First-principles data

r2SCAN+rVV10 run on CH3Cl (space group Cmc21) finished: bulk/shear modulus ratio = 1.64, longitudinal wave velocity = 3.53 km/s, transverse elastic wave velocity v_t = 2.05 km/s, mean sound speed = 2.27 km/s, Debye temperature = 302 K, lower limit of lattice thermal conductivity = 0.85 W m-1 K-1
DFT-r2SCAN run on Tl2SrO4 (space group Pnma) finished: bulk/shear modulus ratio = 2.63, longitudinal wave velocity = 4.39 km/s, transverse elastic wave velocity v_t = 2.21 km/s, mean sound speed = 2.47 km/s, Debye temperature = 302 K, lower limit of lattice thermal conductivity = 0.82 W m-1 K-1
DFT-r2SCAN run on La2ZrZn (space group P4mm) (remark: metallic, and in good metals electrons carry most of the heat) finished: bulk/shear modulus ratio = 1.21, longitudinal wave velocity = 3.28 km/s, transverse elastic wave velocity v_t = 2.06 km/s, mean sound speed = 2.27 km/s, Debye temperature = 225 K, lower limit of lattice thermal conductivity = 0.46 W m-1 K-1
r2SCAN+rVV10 run on orthorhombic Ba1 In1 P1 (space group No. 62) finished: bulk/shear modulus ratio = 1.58, longitudinal wave velocity = 3.97 km/s, transverse elastic wave velocity v_t = 2.32 km/s, mean sound speed = 2.58 km/s, Debye temperature = 247 K, lower limit of lattice thermal conductivity = 0.50 W m-1 K-1